Simulation summary

Crystal  Space group  Method  Interband imaginary permittivity ε″ at 3 eV  Interband imaginary permittivity ε″ at 5 eV
DyV6Sn6  P6/mmm, no. 191  r2SCAN meta-GGA  13  15
Mg2PtAg  P4/mmm  r2SCAN meta-GGA  6.2  3.6